Computed values

compound & space group & functional & atomic volume [A^3/atom] \\
\hline
MgCd$_2$BeS$_4$ & Pm, No. 6 & DFT-PBEsol & 21.2 \\